Computed values

r²SCAN gives alpha-Li3BN2 a m_e* (DOS) of 1.7 m₀, an effective DOS N_c (T = 300 K) of 5.8e+19 cm⁻³, an energy difference between the first and second conduction bands of 0.00 eV, an effective mass of holes of 1.5 m₀, a m_h* (DOS) of 5.4 m₀ and an effective valence band density of states (300 K) of 3.1e+20 cm⁻³.

r2SCAN+U+rVV10 predicts that CoK2I4 (P2_1/m) has a m_e* (DOS) of 13 m₀, an effective DOS N_c (T = 300 K) of 1.1e+21 cm⁻³, an energy separation to the next conduction band of the same spin of 0.00 eV, an effective mass of holes of 2.6 m₀, a m_h* (DOS) of 3.3 m₀ and an effective valence band density of states (300 K) of 1.5e+20 cm⁻³.

r²SCAN predicts that Ho4Na5Si4O16F (I-4) has a m_e* (DOS) of 0.50 m₀, an effective DOS N_c (T = 300 K) of 8.9e+18 cm⁻³, an energy difference between the first and second conduction bands of 1.08 eV, an effective mass of holes of 9.2 m₀, a m_h* (DOS) of 12 m₀ and an effective valence band density of states (300 K) of 1e+21 cm⁻³.

r2SCAN+U gives Ni3CuO4 (Cmmm) a m_e* (DOS) of 8.2 m₀, an effective DOS N_c (T = 300 K) of 5.9e+20 cm⁻³, an energy separation to the next conduction band of the same spin of 1.60 eV, an effective mass of holes of 1.1 m₀, a m_h* (DOS) of 1.5 m₀ and an effective valence band density of states (300 K) of 4.4e+19 cm⁻³.

r2SCAN+rVV10 gives PbRb2TeS (P2_1/m) a m_e* (DOS) of 1.5 m₀, an effective DOS N_c (T = 300 K) of 4.6e+19 cm⁻³, an energy difference between the first and second conduction bands of 0.95 eV, an effective mass of holes of 0.86 m₀, a m_h* (DOS) of 2.5 m₀ and an effective valence band density of states (300 K) of 9.8e+19 cm⁻³.

r2SCAN+U predicts that Mn3MgCuO8 (Cm) has a m_e* (DOS) of 4.6 m₀, an effective DOS N_c (T = 300 K) of 2.5e+20 cm⁻³, an energy separation to the next conduction band of the same spin of 0.10 eV, an effective mass of holes of 3.1 m₀, a m_h* (DOS) of 4.8 m₀ and an effective valence band density of states (300 K) of 2.6e+20 cm⁻³.

r²SCAN gives Cs2Sb2O5 (P1) a m_e* (DOS) of 1.7 m₀, an effective DOS N_c (T = 300 K) of 5.4e+19 cm⁻³, an energy difference between the first and second conduction bands of 0.50 eV, an effective mass of holes of 8.2 m₀, a m_h* (DOS) of 11 m₀ and an effective valence band density of states (300 K) of 9.3e+20 cm⁻³.

r²SCAN predicts that Rb2PaNp3O12 (P1) has a m_e* (DOS) of 8.9 m₀, an effective DOS N_c (T = 300 K) of 6.6e+20 cm⁻³, an energy separation to the next conduction band of the same spin of 0.03 eV, an energy distance to the bottom of the conduction band of opposite spin of 0.04 eV, an effective mass of holes of 16 m₀ and a m_h* (DOS) of 7.1 m₀.

r2SCAN+rVV10 gives C2H14N6O6P2Zn (Fdd2) a m_e* (DOS) of 1.3 m₀, an effective DOS N_c (T = 300 K) of 3.6e+19 cm⁻³, an energy difference between the first and second conduction bands of 0.22 eV, an effective mass of holes of 6.6 m₀, a m_h* (DOS) of 5.9 m₀ and an effective valence band density of states (300 K) of 3.6e+20 cm⁻³.

r2SCAN+U+rVV10 predicts that CsYCo2Br8 (C2/m) has a m_e* (DOS) of 19 m₀, an effective DOS N_c (T = 300 K) of 2.1e+21 cm⁻³, an energy separation to the next conduction band of the same spin of 0.21 eV, an effective mass of holes of 8.2 m₀, a m_h* (DOS) of 10 m₀ and an effective valence band density of states (300 K) of 8.5e+20 cm⁻³.

r2SCAN+U+rVV10 predicts that MnKBr4 (P-1) has a m_e* (DOS) of 4.7 m₀, an effective DOS N_c (T = 300 K) of 2.5e+20 cm⁻³, an energy separation to the next conduction band of the same spin of 2.85 eV, an effective mass of holes of 3.5 m₀, a m_h* (DOS) of 5.2 m₀ and an effective valence band density of states (300 K) of 2.9e+20 cm⁻³.

r2SCAN+rVV10 gives ScMgKCl6 (P-31c) a m_e* (DOS) of 18 m₀, an effective DOS N_c (T = 300 K) of 2e+21 cm⁻³, an energy difference between the first and second conduction bands of 0.00 eV, an effective mass of holes of 6.0 m₀, a m_h* (DOS) of 9.8 m₀ and an effective valence band density of states (300 K) of 7.7e+20 cm⁻³.

r2SCAN+rVV10 predicts that SnRbSb (R3m) has a m_e* (DOS) of 0.51 m₀, an effective DOS N_c (T = 300 K) of 9.1e+18 cm⁻³, an energy difference between the first and second conduction bands of 1.12 eV, an effective mass of holes of 0.32 m₀, a m_h* (DOS) of 0.78 m₀ and an effective valence band density of states (300 K) of 1.7e+19 cm⁻³.

r2SCAN+rVV10 gives RaPb2Br6 (P-31m) a m_e* (DOS) of 0.53 m₀, an effective DOS N_c (T = 300 K) of 9.7e+18 cm⁻³, an energy difference between the first and second conduction bands of 0.66 eV, an effective mass of holes of 2.6 m₀, a m_h* (DOS) of 3.0 m₀ and an effective valence band density of states (300 K) of 1.3e+20 cm⁻³.

r2SCAN+rVV10 gives BaWS4 (P21/c) a m_e* (DOS) of 2.7 m₀, an effective DOS N_c (T = 300 K) of 1.1e+20 cm⁻³, an energy difference between the first and second conduction bands of 0.01 eV, an effective mass of holes of 1.7 m₀, a m_h* (DOS) of 1.9 m₀ and an effective valence band density of states (300 K) of 6.6e+19 cm⁻³.

r2SCAN+rVV10 predicts that KPbP (P63mc) has a m_e* (DOS) of 0.18 m₀, an effective DOS N_c (T = 300 K) of 2e+18 cm⁻³, an energy difference between the first and second conduction bands of 0.41 eV, an effective mass of holes of 0.53 m₀, a m_h* (DOS) of 1.7 m₀ and an effective valence band density of states (300 K) of 5.3e+19 cm⁻³.